Computed values

Q: What does DFT (r2SCAN) give for Ag2 Se5 Sr2 Ti1 (C2/m, #12)?
A: The formation energy is -1.3 eV per atom.

Q: What does r2SCAN+rVV10 give for C₁₀H₈FNO₄ (P1̄, #2)?
A: The formation energy is -0.3 eV per atom.

Task: estimate the DFT (r2SCAN) result for Ni1 P2 Pd3 (Ibam, #72).
Answer: formation energy -0.4 eV per atom

Task: estimate the r2SCAN+rVV10 result for LaSbTe3 (P21/m).
Answer: formation energy -0.9 eV per atom

Q: What does r2SCAN+rVV10 give for Al1 Bi1 Sc2 Te5 (Pm, #6)?
A: The formation energy is -0.9 eV per atom.

Q: What does DFT (PBEsol) give for Rb2SeCl6 (Fm-3m)?
A: The formation energy is -1.2 eV per atom.

Q: What does DFT (r2SCAN) give for Au4 Mg2 Pt1 (I4/mmm, #139)?
A: The formation energy is -0.5 eV per atom.

Task: estimate the SCAN+rVV10 result for P1 Te1 (Cmcm, #63) (remark: doubtful: it includes the strain energy of another functional's geometry).
Answer: formation energy 0.4 eV per atom